Calculated properties

formula  space group  theory  result
ZrGe  Cmcm  DFT-r2SCAN  conventional cell volume (8 atoms) 150.2 Å³
RbSrMg4  F-43m, No. 216  DFT (LDA)  conventional cell volume (24 atoms) 743.5 Å³; volume per atom 30.98 Å³
La3Ga11  Immm  r²SCAN+rVV10  unit cell volume (28 atoms) 570.1 Å³; volume per atom 20.36 Å³
antiperovskite K3OI  -  r²SCAN+rVV10  unit cell volume 144.7 Å³; number of atoms in the cell 5
Ca2InPb  Fm-3m  DFT-r2SCAN  cell volume V (16 atoms) 468.5 Å³; volume per atom 29.28 Å³
BaPdSiGe2  I4mm, No. 107  DFT-PBEsol  unit-cell volume 204.3 Å³; number of atoms in the cell 10
FePd5H  Cm, No. 8  DFT-r2SCAN  unit cell volume 180.5 Å³; number of formula units Z 2
tavorite-type basic iron sulfate  -  DFT-PBEsol  volume of the conventional unit cell 338.2 Å³; number of atoms in the cell 32
stannous sulfate  Pnma, No. 62  HSEsol  cell volume (Z = 4) 361.2 Å³
SeS3  P1  PBEsol+D3(BJ)  unit cell volume 90.12 Å³; number of formula units Z 1; volume per atom 22.53 Å³
InGa6Sb5As2  R3m, No. 160  DFT-PBEsol  volume of the conventional unit cell (hexagonal axes) 1162 Å³; number of formula units Z 3
ilmenite magnesium metatitanate  -  DFT-r2SCAN  conventional cell volume (hexagonal axes, Z = 6) 306.9 Å³; volume per atom 10.23 Å³
ScTiTaO6  Cmmm, No. 65  DFT-r2SCAN  volume of the conventional unit cell (Z = 4) 408.6 Å³; volume per atom 11.35 Å³
BaSiSb2O8  C2/m, No. 12  DFT-HSE06  unit cell volume 355.2 Å³; number of formula units Z 2
Au7Zn2  P-31m, No. 162  DFT-r2SCAN  conventional cell volume (9 atoms) 152.4 Å³; volume per atom 16.93 Å³
RuIn3  Pnma, No. 62  DFT-r2SCAN  unit-cell volume 331.1 Å³; number of formula units Z 4
B5P3AsSb  R3m  DFT-r2SCAN  unit cell volume (hexagonal axes) 399.5 Å³; number of formula units Z 3
Na3As-type sodium phosphide  -  PET-OMat-S (machine-learned potential)  cell volume V (Z = 2) 189.1 Å³
Li2InPb  P4/mmm, No. 123  DFT-PBEsol  cell volume 80.88 Å³; number of formula units Z 1
Ca2Cu3O2Cl4  I4/mmm, No. 139  r²SCAN+rVV10  unit cell volume 374.9 Å³; number of formula units Z 2
AlSbI5  C2/m, No. 12  r²SCAN+D4  unit cell volume 1204 Å³; number of formula units Z 4
TaWPt6  P-6m2, No. 187  vdW-DF  unit cell volume 130.4 Å³; number of atoms in the cell 8
Rh2PdIn3  P4/mmm, No. 123  DFT-r2SCAN  conventional cell volume (6 atoms) 100.7 Å³
MgPbO2  P4/nmm, No. 129  DFT-PBEsol  volume of the unit cell (8 atoms) 144.1 Å³